Computed values

Task: estimate the r²SCAN result for monoclinic VIn2F6 in P21/c, No. 14.
Answer: magnetic moment per formula unit 0.00 μB

Task: estimate the r2SCAN+rVV10 result for tetragonal AlZn2AgS4 in I-42m, No. 121.
Answer: total magnetic moment 0.00 μB per formula unit

Task: estimate the PBE result for tetragonal calcium hydrogen difluoride (Ca(HF2)2) in I-42d, No. 122.
Answer: total magnetic moment per formula unit 0.00 μB

Task: estimate the PBEsol result for tetragonal Al3Ti5 in I4/mcm, No. 140 (remark: other calculations of this phase find no net moment).
Answer: net magnetic moment 2.00 μB/formula unit

Task: estimate the r2SCAN+rVV10 result for LaAuS in P4/nmm.
Answer: total magnetic moment 0.00 μB per formula unit

Task: estimate the r²SCAN result for orthorhombic MnTbSi2 in Cmcm, No. 63 (remark: 4f moments left out; the magnetic order is undecided).
Answer: total magnetic moment per formula unit 0.00 μ_B

Q: What does MS-B86bl give for tetragonal ZnNi2Co in P4/mmm, No. 123 (remark: other calculations of this phase find no net moment)?
A: The magnetic moment is 2.65 μB/formula unit.

Task: estimate the r²SCAN result for orthorhombic Al3Rh2La in Cmcm, No. 63.
Answer: total magnetic moment 0.00 μB/formula unit

Q: What does PBE give for trigonal TiCrS2 in P-3m1, No. 164?
A: The magnetic moment is 0.00 μB/formula unit.

Q: What does N12 give for tetragonal Co6CrY in P4/mmm, No. 123 (remark: doubtful; another spin order may be lower)?
A: The magnetic moment per formula unit is 4.21 μB.

Task: estimate the r²SCAN result for Rb3Pu(PO4)2 in C2/m.
Answer: net moment per formula unit 5.00 μB

Q: What does r²SCAN give for tetragonal CdBe2Ni2 in I4/mmm, No. 139?
A: The total magnetic moment is 0.00 μB per formula unit.